Mo3Ba4O10 (space group I4/mmm, No. 139) was studied in r2SCAN+U, where its bulk modulus B equals 140 GPa. Within r2SCAN+U, CoF2 (space group Pnma, No. 62) is found to have an antiferromagnetic ordering temperature of 20 K, a mean-field ordering temperature of 30 K, a paramagnetic Curie–Weiss temperature of -26 K, a magnon bandwidth of 5.5 meV and a maximum magnon propagation speed of 1.6 km s⁻¹. Measurements on CoF2 (P42/mnm) find a Néel temperature of 37.7 K (specific heat anomaly). Measurements on CoF2 (rutile, P42/mnm) find a Curie-Weiss temperature of -52.7 K (magnetic susceptibility). Within r2SCAN, Al2Au8Mg (space group C2/m, No. 12) is found to have a bulk modulus B of 128 GPa. The (11-20) surface of Ba3AlN3 (space group P63/m) (8.0 Å film) was studied in PBEsol, where its electron work function equals 2.45 eV.